DFT-r2SCAN gives hexagonal Zr4GaSnC2 (P-6m2) a volume of the unit cell (8 atoms) of 140.2 Å³.
rev-vdW-DF2 predicts that hexagonal AlBN2 (P-6m2) has a volume of the unit cell of 49.42 Å³ and a number of atoms in the cell of 4.